Calculated properties

Formula & Space group & Theory & Result \\
\hline
Mo1 N2 Ti1 & P4/mmm & rev-vdW-DF2 & conventional cell volume 39.45 Å³; number of atoms in the cell 4 \\
Y2Sc2Sn2N & I4/mmm & r2SCAN & cell volume (14 atoms) 311.7 Å³ \\
Ge1 Mg2 O6 Sn1 & R3 & PET-OMat-S (machine-learned potential) & cell volume (hexagonal axes) 326.7 Å³; number of atoms in the cell 30; volume per atom 10.89 Å³ \\
Ag1 Al1 Cd1 Te3 & Cm & r2SCAN & unit cell volume 386.7 Å³; number of atoms in the cell 12 \\
Al3 Ga3 Ge1 Os6 Ru3 Si8 & P-1 & PBEsol & unit cell volume (48 atoms) 680.2 Å³; volume per atom 14.17 Å³ \\
CaMoO3 & I4/mcm & r2SCAN & unit cell volume 238.1 Å³; number of formula units Z 4 \\
Cd1 O6 Si2 Zn1 & R3 & SevenNet-l3i5 (machine-learned potential) & unit cell volume (hexagonal axes) 318.0 Å³; number of formula units Z 3; volume per atom 10.60 Å³ \\
Ga1 In1 O4 Zn1 & R3m & PET-OMat-S (machine-learned potential) & unit-cell volume (hexagonal axes, 21 atoms) 255.7 Å³ \\